First-principles data

At the DFT-r2SCAN level, W<sub>2</sub>MoTc (space group Fm-3m) shows an atomic volume of 15.4 Å³ per atom. According to DFT-r2SCAN, the CaLuRh<sub>2</sub>(111) surface (space group Fm-3m) has a specific surface energy of 1.48 J m-2. In the lab, Ba(OH)2(H2O) (phase not stated) shows a density of 3.743 g/cm³ (298 K). At the r²SCAN+rVV10 level, Ba(OH)<sub>2</sub>·H<sub>2</sub>O (space group Pm) shows a calculated density of 4.19 g/cm^3, a ΔE vs. competing phases of 40 meV/atom and a cohesive energy E<sub>c</sub> of 4.13 eV atom⁻¹. At the DFT-PBE level, Cs6Pd2Pt (space group P-62m) shows an atomic volume of 44.5 Å³ per atom. According to DFT-PBEsol, RhAgCu2 (space group P4/mmm) (on the lattice of NiAgCu2) has a resistivity–mean free path product in the basal plane of 7.696 10⁻¹⁶ Ω m² and a ρλ along the c-axis of 8.995 10⁻¹⁶ Ω m². According to DFT-PBEsol, Mg<sub>8</sub>SiGe<sub>3</sub> (space group Pm-3m) has an incompressibility of 54 GPa. In the lab, VAl3 (I4/mmm) shows a = 3.78, c = 8.322 Å (tetragonal). According to DFT-PBEsol, D022 VAl<sub>3</sub> has an a-axis lattice constant of 3.738 angstrom, a c lattice constant of 8.246 angstrom, a calculated density of 3.801 g/cm^3, a mean nearest-neighbor separation of 2.643 angstrom, a shortest V–X distance (X in the first shell) of 2.643 angstrom and a longest V–neighbour distance in the first coordination sphere of 2.783 angstrom. At the DFT-r2SCAN level, VGaAl<sub>2</sub> (space group I-4m2) shows an E<sub>f</sub> of -0.30 eV atom⁻¹.